First-principles data

| formula | method | remark | result |
|---|---|---|---|
| Os(0001)/Sr-terminated SrZrO3(101) interface | r2SCAN+rVV10 | this method failed a lab check: a work of adhesion's change between two substrates | work of separation (WoS) 0.94 J/m2; adhesion work (no more than twice the surface energy of the metal) 0.94 J/m2; equilibrium contact angle 138 deg |
| film of ScPdSb(110) [F-43m] on YPO4(100) [I4_1/amd] | r2SCAN+rVV10 | - | work of interfacial separation 1.47 J/m2; minimum interfacial distance 2.09 Å; interface dipole (ID) 0.265 eV |
| film of La(0001) [P6_3/mmc] on Ti2AlC(0001) [P6_3/mmc] | r2SCAN+rVV10 | - | work of interfacial separation 2.74 J/m2; minimum interfacial distance 3.02 Å; CPD -1.43 eV |
| P212121 BaSiO3(001) on P21/c Ca3WO6(001) | r2SCAN+rVV10 | - | work of interfacial separation 0.871 J/m2; minimum interfacial distance 2.34 Å; interface dipole (ID) -0.461 eV |
| film of InTe(100) [Fm-3m] on MoTe2(001) [P2_1/m] | r2SCAN+rVV10 | - | work of interfacial separation 0.354 J/m2; minimum interfacial distance 3.28 Å; CPD -0.414 eV |
| I4/mmm SrGa4(101) on R3m MoS2(0001) | r2SCAN+rVV10 | this method failed a lab check: work of separation | work of interfacial separation 0.870 J/m2 |
| Au(001)/CaWO4(001) interface | r2SCAN+rVV10 | this method failed a lab check: a work of adhesion's change between two substrates | work of separation (WoS) 0.47 J/m2; adhesion work (no more than twice the surface energy of the metal) 0.47 J/m2; equilibrium contact angle 131 deg |
| film of AlInP2(112) [P-4m2] [zincblende (110)] on Ga2AsP(112) [P-4m2] [zincblende (110)], fit 2 | r2SCAN+rVV10 | - | work of separation (WoS) 1.94 J/m2; minimum distance across the interface 2.35 Å; interfacial dipole step Δ_dip -0.11 eV |
| I-42d ZnSiAs2(110) on Pnma SrTa2O6(001) | r2SCAN+rVV10 | - | work of interfacial separation 0.628 J/m2; minimum interfacial distance 1.72 Å; interface dipole (ID) 1.22 eV |
| film of BaTiO3(11-20) [R3m] on PbTiO3(100) [P4mm] | r2SCAN+rVV10 | - | work of interfacial separation 1.83 J/m2; minimum interfacial distance 1.84 Å; interface dipole (ID) 0.0265 eV |
| film of AlB2(10-11) [P6/mmm] on MnAs(10-11) [P6_3/mmc] | r2SCAN+rVV10 | - | work of interfacial separation 1.82 J/m2; minimum interfacial distance 2.05 Å; CPD 0.92 eV |
| Pnma NdBO3(011) on P63/mmc MoS2(0001) | r2SCAN+rVV10 | - | work of interfacial separation 0.46 J/m2; minimum interfacial distance 3.16 Å; interface dipole (ID) -0.26 eV |
| film of Ta2N(10-10) [P-31m] on CdP2(010) [Pna2_1] | r2SCAN+rVV10 | this method failed a lab check: work of separation | work of interfacial separation 2.81 J/m2 |
| film of Ba2NF(10-14) [R-3m] on PbBi2S4(001) [Pnma] | r2SCAN+rVV10 | - | work of interfacial separation 0.89 J/m2; minimum interfacial distance 2.15 Å |
| film of Li(100) [Im-3m] on Ti3Ge(100) [I-4], fit 3 | r2SCAN+rVV10 | - | work of interfacial separation 1.74 J/m2; minimum interfacial distance 2.52 Å; CPD -1.00 eV |
| Fm-3m RbCl(100) on P213 RuSi(100) | r2SCAN+rVV10 | - | work of interfacial separation 0.817 J/m2; minimum interfacial distance 2.56 Å; interface dipole (ID) -1.85 eV |